First-principles data

cubic Fe₄NbY in F4̄3m; DFT-r2SCAN; total spin moment: 6.75 μB/formula unit
tetragonal CoIr₄ in I4/m; DFT (LDA) (remark: other calculations of this phase find no net moment); total spin moment: 0.73 μB/formula unit
KIO3 in R-3; DFT-r2SCAN; total spin moment: 0.00 μB/formula unit
orthorhombic AlCdSbSe in Pmn2₁; r2SCAN+rVV10; total spin moment: 0.00 μB/formula unit
tetragonal Pt₂UGe₂ in I4/mmm; AM05; total spin moment: 0.00 μB/formula unit
orthorhombic AuScLa in Pnma; DFT-r2SCAN; total spin moment: 0.00 μB/formula unit
monoclinic Ga₂FeMnF₁₀ in C2/m; PBE+U (remark: another spin order may be lower); total spin moment: 9.00 μB/formula unit
rhombohedral CrFeF₆ in R3̄; DFT-PBE; total spin moment: 2.0 μB/formula unit
monoclinic TaGaMgCaO₆ in Pc; DFT-r2SCAN; total spin moment: 0.00 μB/formula unit
tetragonal NpAsSe in P4/nmm; DFT-PBEsol (remark: another spin order may be lower); total spin moment: 3.58 μB/formula unit
Mg2MnF6 in P-31m; r2SCAN+U; total spin moment: 0.00 μB/formula unit
LaCoSi2 in Cmcm; DFT-r2SCAN; total spin moment: 0.00 μB/formula unit
tetragonal AgBa₂NaO₄ in I4/mmm; r2SCAN+rVV10; total spin moment: 0.00 μB/formula unit
rhombohedral RhFeF₆ in R3̄; DFT-r2SCAN; total spin moment: 5.00 μB/formula unit
triclinic calcium pyrovanadate in P1̄; r2SCAN+rVV10; total spin moment: 0.00 μB/formula unit
monoclinic Sc₄Au₃AgO₈ in P2/m; DFT-r2SCAN; total spin moment: 0.00 μB/formula unit